{"formula": "MgNaRbP2O7", "sg": "Cmc21, orthorhombic", "case": "holes", "xc": "HSE06 + spin-orbit coupling", "Seebeck coefficient S at T = 600 K and doping concentration 1e+18 cm⁻³ [μV K⁻¹]": 777, "Seebeck coefficient S at T = 600 K and doping concentration 1e+19 cm⁻³ [μV K⁻¹]": 578, "Seebeck coefficient S at T = 600 K and doping concentration 1e+20 cm⁻³ [μV K⁻¹]": 379, "Seebeck coefficient S at T = 600 K and doping concentration 1e+21 cm⁻³ [μV K⁻¹]": 175}